Computed values

EAM (force field) gives hcp Ru (space group P63/mmc) (-1% uniaxial strain along [1-100]) (remark: without LO-TO splitting) a highest Γ-point phonon frequency of 319 cm^-1. r²SCAN predicts that La2Pt4Ge3Bi (space group P-4m2, No. 115) has a number of electrons in occupied 5d states per La atom of 2.1, an occupied La 5d band centre relative to EF of -2.72 eV, a number of electrons in occupied 4f states per La atom of 0.2, an occupied La 4f band centre relative to EF of -2.15 eV, a number of electrons in occupied 5d states per Pt atom of 9.0 and an occupied Pt 5d band centre relative to EF of -3.65 eV. r2SCAN with HSE06 band edges gives strontium on the silver site in Ag2AlBS4 (space group I-4, No. 82) (2c position, (x, y, z) = (0, 0.5, 0.25), growth chemical potentials minimizing the defect's E_form) a formation energy in the +1 charge state with the Fermi level at the valence band maximum of 0.28 eV, a formation energy in the 0 charge state with the Fermi level at the valence band maximum of 3.32 eV and a formation energy in the -1 charge state with the Fermi level at the valence band maximum of 6.14 eV. PBEsol predicts that Mn4Ir3PtSn4 (space group P-43m, No. 215) (up-up-down-down spin configuration) has a magnetic moment of 0.00 μB per atom. r2SCAN+rVV10 gives MoSe2 (0001) [P63/mmc] on MgAl2Se4 (0001) [R-3m] a work of separation (WoS) of 0.243 J m-2, a minimum interfacial distance of 3.67 angstrom and an interface dipole Δ of 0.0954 eV. r²SCAN predicts that ErRh3B2 (space group P6/mmm, No. 191) has an enthalpy of formation of -0.79 eV atom⁻¹. r²SCAN predicts that Sr5Ga3 (space group I4/mcm, No. 140) has a d ln μ/d ln V of the magnetic moment μ of 0.19 and a bulk modulus under hydrostatic loading of 25.5 GPa. HSE06 gives In2Al2BP5 (space group Cm) (-2.4% biaxial strain in the (010) plane) a computed VBM–CBM gap of 1.35 eV.